DFT results

## InAlSb2 [P-4m2], -1.5% biaxial strain in the (001) plane
PBEsol results
computed smallest direct gap: 0.524 eV

## B2NAs [P-4m2, No. 115], ε_biax = -2% in the (001) plane
PBEsol results
volume: 9 Å³ per atom

## CaMg2Bi2 [P-3m1, No. 164]
PBE results
formation energy: -0.6 eV per atom

## W4S7Te [P3m1, No. 156], P_S (site 2 of 7), on 1 of 21 sublattice sites
LDA results
remark: doubtful: it includes the strain energy of another functional's geometry
substitution energy: 1.6 eV

## La3MnP3Se [R3m, No. 160]
r2SCAN results
net magnetic moment: 0.0 μB per atom

## NaTlO2 [R-3m, No. 166]
GLLB-SC results
computed smallest direct gap: 2.205 eV

## Sn4S3Se5 [P3m1, No. 156], fixed Mo4S3Se5 cell
PBE+D3(BJ) results
mean distance to the nearest neighbour: 2.650 Å
mean distance from the Sn site to its 6 nearest neighbours: 2.722 Å

## cubic BAs [F-43m, No. 216], ε_biax = -1.2% in the (001) plane
r2SCAN results
hole mass (harmonic mean over directions): 0.219 m_e
energy relative to the unstrained cell: 4.498 meV/atom
mean in-plane stress, positive in tension: -4.128 GPa